DFT results

According to r2SCAN, AgY2Zn2 (C2/m, #12) has a ratio of absorption cross-section to particle volume for a small sphere suspended in water at wavelengths of 400 to 700 nm of 27 μm²/μm³ and a ratio of absorption cross-section to particle volume for a small sphere suspended in water at wavelengths of 700 to 1350 nm of 5.2 μm²/μm³.
At the r2SCAN level, HfPd2Zn3 (P6/mmm) shows a ratio of absorption cross-section to particle volume for a small sphere suspended in water at wavelengths of 400 to 700 nm of 20 μm²/μm³ and a ratio of absorption cross-section to particle volume for a small sphere suspended in water at wavelengths of 700 to 1350 nm of 5.2 μm²/μm³.
At the r2SCAN level, BPPt6Sr2 (R-3m, #166) shows a ratio of absorption cross-section to particle volume for a small sphere suspended in water at wavelengths of 400 to 700 nm of 21 μm²/μm³ and a ratio of absorption cross-section to particle volume for a small sphere suspended in water at wavelengths of 700 to 1350 nm of 5.4 μm²/μm³.
According to r2SCAN, HfFe4Au (F-43m) has a ratio of absorption cross-section to particle volume for a small sphere suspended in water at wavelengths of 400 to 700 nm of 16 μm²/μm³ and a ratio of absorption cross-section to particle volume for a small sphere suspended in water at wavelengths of 700 to 1350 nm of 3.9 μm²/μm³.
At the r2SCAN+rVV10 level, BaSrSb (F-43m) shows a ratio of absorption cross-section to particle volume for a small sphere suspended in water at wavelengths of 400 to 700 nm of 6.7 μm²/μm³ and a ratio of absorption cross-section to particle volume for a small sphere suspended in water at wavelengths of 700 to 1350 nm of 7.2 μm²/μm³.
At the r2SCAN level, Ga3Ir4La2Mg (P-4m2, #115) shows a ratio of absorption cross-section to particle volume for a small sphere suspended in water at wavelengths of 400 to 700 nm of 12 μm²/μm³ and a ratio of absorption cross-section to particle volume for a small sphere suspended in water at wavelengths of 700 to 1350 nm of 4.8 μm²/μm³.
According to r2SCAN, ScZr5Ru6 (Cmmm) has a ratio of absorption cross-section to particle volume for a small sphere suspended in water at wavelengths of 400 to 700 nm of 10 μm²/μm³ and a ratio of absorption cross-section to particle volume for a small sphere suspended in water at wavelengths of 700 to 1350 nm of 4.5 μm²/μm³.
At the r2SCAN level, ordered Y3PSe0.5S1.5 (C2/m, #12) shows a ratio of absorption cross-section to particle volume for a small sphere suspended in water at wavelengths of 400 to 700 nm of 30 μm²/μm³ and a ratio of absorption cross-section to particle volume for a small sphere suspended in water at wavelengths of 700 to 1350 nm of 14 μm²/μm³.
According to r2SCAN, Co5U (R-3m, #166) has a ratio of absorption cross-section to particle volume for a small sphere suspended in water at wavelengths of 400 to 700 nm of 11 μm²/μm³ and a ratio of absorption cross-section to particle volume for a small sphere suspended in water at wavelengths of 700 to 1350 nm of 3.5 μm²/μm³.
According to r2SCAN, RbCuCoSe3 (P21/m) has a ratio of absorption cross-section to particle volume for a small sphere suspended in water at wavelengths of 400 to 700 nm of 19 μm²/μm³ and a ratio of absorption cross-section to particle volume for a small sphere suspended in water at wavelengths of 700 to 1350 nm of 4.7 μm²/μm³.
According to r2SCAN, distrontium iridium tetroxide (I4/mmm, #139) has a ratio of absorption cross-section to particle volume for a small sphere suspended in water at wavelengths of 400 to 700 nm of 3.3 μm²/μm³ and a ratio of absorption cross-section to particle volume for a small sphere suspended in water at wavelengths of 700 to 1350 nm of 19 μm²/μm³.
At the r2SCAN level, La2P4YZr (P2/m, #10) shows a ratio of absorption cross-section to particle volume for a small sphere suspended in water at wavelengths of 400 to 700 nm of 12 μm²/μm³ and a ratio of absorption cross-section to particle volume for a small sphere suspended in water at wavelengths of 700 to 1350 nm of 6.3 μm²/μm³.